When Zn4FeSc2Ge2 (I4/mmm) (ferromagnetically ordered) is calculated with DFT-PBEsol, the magnetic moment is 0.2 μB per atom.
When CdSb-type ZnAs is calculated with HSEsol, the magnetic moment is 0.0 μB per atom.
When RhSr2 (Fm-3m) is calculated with DFT-r2SCAN, the magnetic moment is 0.0 μB per atom.
When Al2Pd2NiFeTi2 (P-4m2) is calculated with DFT-r2SCAN, the magnetic moment is 0.0 μB per atom.
When Cr4Mn3BaO12 (Im-3) is calculated with r2SCAN+U, the magnetic moment is 1.1 μB per atom.
We ran DFT-PBEsol on PdPtNi4Mn2 (Pmmm) (under biaxial strain of +2.25% in the (001) plane, other dimensions fixed) and found that its magnetic moment is 1.2 μB per atom.
When AlAg2Li (Fm-3m) is calculated with DFT-r2SCAN, the magnetic moment is 0.0 μB per atom.
We ran r2SCAN+rVV10 on beta-TiBr3 (P63/mcm) (remark: doubtful: the k-mesh, or the interpolation on it, may be too coarse) and found that its magnetic moment is 0.0 μB per atom.
We ran DFT-r2SCAN on Fe2BaGeSe6 (P4212) and found that its magnetic moment is 0.0 μB per atom.
When AgThPO (P4/nmm) is calculated with DFT-r2SCAN, the magnetic moment is 0.0 μB per atom.
When B2 PdMn (Pm-3m) (-2% (110) biaxial strain) is calculated with DFT (LDA) (remark: not the ground state), the magnetic moment is 2.1 μB per atom.
We ran PBEsol+SOC on Mn2InAl (P4/mmm) (on the lattice of Mn2InGa) and found that its magnetic moment is 1.2 μB per atom.
We ran DFT-r2SCAN on monoclinic Cu2O4Se and found that its magnetic moment is 0.0 μB per atom. Experimentally, Cu2O4Se (P213) has a saturation moment per atom of 0.151 μB (single crystal, 5 K, magnetometry).
When PuMgN2 (C2/m) is calculated with DFT-r2SCAN, the magnetic moment is 0.0 μB per atom.
When Ag2Ba2F7 (C2/m) is calculated with DFT-r2SCAN, the magnetic moment is 0.1 μB per atom.
We ran DFT-r2SCAN on CrIr2Ge (I4/mmm) and found that its magnetic moment is 0.0 μB per atom.
We ran DFT-PBEsol on Ag3Ni5 (Fmmm) (uniaxial ε_[100] = -3.6%, ε_⊥ = 0) and found that its magnetic moment is 0.2 μB per atom.
When PdRh8Y3 (R3m) is calculated with DFT-r2SCAN, the magnetic moment is 0.1 μB per atom.
We ran r2SCAN+rVV10 on PuAgCs2Br6 (P-3m1) and found that its magnetic moment is 0.5 μB per atom.
We ran r2SCAN+U on MoTiNiO6 (Pbcn) (remark: the magnetic order is undecided) and found that its magnetic moment is 0.0 μB per atom.
When Pb2K2O3 (I213) is calculated with r2SCAN+rVV10, the magnetic moment is 0.0 μB per atom.
We ran rVV10+SOC on Pt2MoSe4Te2 (C2/m) and found that its magnetic moment is 0.3 μB per atom.
We ran r2SCAN+rVV10 on Sc3BiTe6 (R3m) and found that its magnetic moment is 0.0 μB per atom.
When NiCu2Au13 (I4/mmm) is calculated with DFT-r2SCAN (remark: the magnetic order is undecided), the magnetic moment is 0.0 μB per atom.
We ran DFT-r2SCAN on CoGeO3 (Cmcm) (cell parameters taken from MnGeO3) and found that its magnetic moment is 0.6 μB per atom.
When Rb2HgHF6 (C2/m) is calculated with DFT-r2SCAN, the magnetic moment is 0.0 μB per atom.
When VMn2CrTa2 (C2/m) is calculated with DFT-r2SCAN (remark: doubtful), the magnetic moment is 0.4 μB per atom.
We ran r2SCAN+U+rVV10 on CsKFeBr4 (P-1) and found that its magnetic moment is 0.0 μB per atom.
We ran DFT-r2SCAN on AgCoSrGe (P4/nmm) and found that its magnetic moment is 0.0 μB per atom.
We ran r2SCAN+rVV10 on NaSrNpBr6 (P-31c) and found that its magnetic moment is 0.4 μB per atom.
When CdPrTlSe3 (Cmcm) is calculated with DFT-HSE06, the magnetic moment is 0.3 μB per atom.
When α-CoI2 is calculated with r2SCAN+U+rVV10, the magnetic moment is 0.0 μB per atom.